## BaO6TeTi (P312)
r2SCAN shifted to the HSE06 gap results
ordinary refractive index at 589 nm: 1.97
refractive index along the c axis at 589 nm: 1.88

## KLaPo2 (R-3m)
r2SCAN shifted to the HSE06 gap + SOC results
ordinary refractive index at 589 nm: 3.87
refractive index along the c axis at 589 nm: 3.08

## CrW2Se2S4 (R3m)
r2SCAN+rVV10 shifted to the HSE06 gap results
ordinary refractive index at 589 nm: 4.32
refractive index along the c axis at 589 nm: 3.37

## chalcopyrite BCuSe2
r2SCAN shifted to the HSE06 gap results
ordinary refractive index at 589 nm: 3.08
refractive index along the c axis at 589 nm: 3.06

## Cl6SnTiTl (C2/c)
r2SCAN+U+rVV10 shifted to the HSE06 gap results
refractive index at 14° from [001] at a wavelength of 589 nm: 1.99
b-axis refractive index at 589 nm: 2.01
n (λ = 589 nm, E at 11° to a): 2.20

## C13H13CuKN2O3S (P-1)
r2SCAN+rVV10 shifted to the HSE06 gap results
refractive index at 26° from [001] at a wavelength of 589 nm: 1.57
real part of the refractive index at 589 nm with the electric field 36° off the b axis: 1.85
real part of the refractive index at 589 nm with the electric field 57° off the b axis: 2.05

## VSbS4 (C2/m)
r2SCAN+rVV10 shifted to the HSE06 gap results
refractive index along the c axis at 589 nm: 3.84
real part of the refractive index at 589 nm with the electric field 31° off the b axis: 3.16
n (λ = 589 nm, E at 40° to a): 2.92

## RbSe3Ti (P-1)
r2SCAN+rVV10 shifted to the HSE06 gap results
refractive index n for 589 nm light polarised nearly perpendicular to (010): 2.55
refractive index at 6° from [001] at a wavelength of 589 nm: 3.22
n (λ = 589 nm, E at 19° to a): 4.53

## Hf2ON2 (P1)
r2SCAN shifted to the HSE06 gap results
refractive index at 53° from [001] at a wavelength of 589 nm: 2.55
real part of the refractive index at 589 nm with the electric field 46° off the b axis: 2.58
refractive index at 48° from [001] at a wavelength of 589 nm: 2.58

## titanium(III) oxyfluoride (Pmmn)
r2SCAN+U+rVV10 shifted to the HSE06 gap results
n (E ∥ a, λ = 589 nm): 1.88
b-axis refractive index at 589 nm: 2.11
refractive index along the c axis at 589 nm: 1.81

## AtH4Rb5 (C2/m)
r2SCAN+rVV10 shifted to the HSE06 gap results
b-axis refractive index at 589 nm: 1.70
refractive index at 589 nm nearly normal to the bc plane: 1.71
refractive index at 4° from [001] at a wavelength of 589 nm: 1.73

## Y2GeO5 (P21/c)
r2SCAN shifted to the HSE06 gap results
refractive index at 30° from [001] at a wavelength of 589 nm: 1.84
n (λ = 589 nm, E at 40° to a): 1.88
b-axis refractive index at 589 nm: 1.89
lab value: Y2GeO5 (phase not stated): refractive index 1.848

## OSeSrZn (P212121)
r2SCAN shifted to the HSE06 gap results
n (E ∥ a, λ = 589 nm): 2.19
b-axis refractive index at 589 nm: 2.33
refractive index along the c axis at 589 nm: 2.20

## AsBrHg2 (Pmma)
r2SCAN+rVV10 shifted to the HSE06 gap results
n (E ∥ a, λ = 589 nm): 2.78
b-axis refractive index at 589 nm: 4.96
refractive index along the c axis at 589 nm: 3.12

## Al4O11Y4 (Pm)
r2SCAN shifted to the HSE06 gap results
b-axis refractive index at 589 nm: 2.12
refractive index at 40° from [001] at a wavelength of 589 nm: 2.19
n (λ = 589 nm, E at 40° to a): 2.31

## KCoPO4·H2O (Pc)
r2SCAN+U shifted to the HSE06 gap results
b-axis refractive index at 589 nm: 1.62
n (λ = 589 nm, E at 49° to a): 1.63
refractive index at 10° from [001] at a wavelength of 589 nm: 1.65

## CrFeRb2Se4 (Fddd)
r2SCAN+rVV10 shifted to the HSE06 gap results
n (E ∥ a, λ = 589 nm): 3.18
b-axis refractive index at 589 nm: 2.19
refractive index along the c axis at 589 nm: 1.82

## C12H16O3 (P-1)
r2SCAN+rVV10 shifted to the HSE06 gap results
refractive index at 44° from [001] at a wavelength of 589 nm: 1.54
n (λ = 589 nm, E at 28° to a): 1.79
real part of the refractive index at 589 nm with the electric field 19° off the b axis: 1.99

## ClCs2F5Tc (I4mm)
r2SCAN shifted to the HSE06 gap results
ordinary refractive index at 589 nm: 1.57
refractive index along the c axis at 589 nm: 1.64

## F5KMgTl2 (Immm)
r2SCAN shifted to the HSE06 gap results
n (E ∥ a, λ = 589 nm): 1.85
b-axis refractive index at 589 nm: 1.82
refractive index along the c axis at 589 nm: 1.75

## SrZnUO5 (C2/c)
r2SCAN shifted to the HSE06 gap results
refractive index at 11° from [001] at a wavelength of 589 nm: 1.96
b-axis refractive index at 589 nm: 2.00
n (λ = 589 nm, E at 36° to a): 2.03

## FeRbS2 (C2/c)
r2SCAN+rVV10 shifted to the HSE06 gap results
b-axis refractive index at 589 nm: 2.27
refractive index at 589 nm nearly normal to the bc plane: 2.34
refractive index at 3° from [001] at a wavelength of 589 nm: 2.67

## RbYTe4 (P4/nbm)
r2SCAN+rVV10 shifted to the HSE06 gap results
ordinary refractive index at 589 nm: 4.66
refractive index along the c axis at 589 nm: 2.62

## BaTe4Y2 (Pnma)
r2SCAN+rVV10 shifted to the HSE06 gap results
n (E ∥ a, λ = 589 nm): 3.08
b-axis refractive index at 589 nm: 3.21
refractive index along the c axis at 589 nm: 3.16

## BaCuF7Fe (Cc)
r2SCAN+U shifted to the HSE06 gap results
b-axis refractive index at 589 nm: 1.56
RI at 589 nm (close to the ab-plane normal): 1.56
n (λ = 589 nm, E at 10° to a): 1.59

## F2NaO2Os (P21/c)
r2SCAN shifted to the HSE06 gap results
refractive index at 589 nm normal to the bc plane: 2.44
b-axis refractive index at 589 nm: 3.43
refractive index along the c axis at 589 nm: 4.79

## Ca2InO6Rh (P21/c)
r2SCAN shifted to the HSE06 gap results
refractive index at 42° from [001] at a wavelength of 589 nm: 2.42
real part of the refractive index at 589 nm with the electric field 38° off the b axis: 2.75
n (λ = 589 nm, E at 37° to a): 3.02

## V3O2F6 (P-1)
r2SCAN+U shifted to the HSE06 gap results
refractive index at 17° from [001] at a wavelength of 589 nm: 1.72
n (λ = 589 nm, E at 17° to a): 1.95
real part of the refractive index at 589 nm with the electric field 12° off the b axis: 3.21

## Mn2O5Si (Pnnm)
r2SCAN+U shifted to the HSE06 gap results
n (E ∥ a, λ = 589 nm): 2.08
b-axis refractive index at 589 nm: 1.93
refractive index along the c axis at 589 nm: 2.00

## Li2MgZrO4 (I-4m2)
r2SCAN shifted to the HSE06 gap results
ordinary refractive index at 589 nm: 1.87
refractive index along the c axis at 589 nm: 1.95

## double perovskite Ca2IrMgO6
r2SCAN shifted to the HSE06 gap results
n (λ = 589 nm, E at 46° to a): 3.02
refractive index at 19° from [001] at a wavelength of 589 nm: 3.08
real part of the refractive index at 589 nm with the electric field 30° off the b axis: 3.52

## Sr2Si2O5(OH)2·H2O (Fdd2)
r2SCAN shifted to the HSE06 gap results
n (E ∥ a, λ = 589 nm): 1.60
b-axis refractive index at 589 nm: 1.61
refractive index along the c axis at 589 nm: 1.61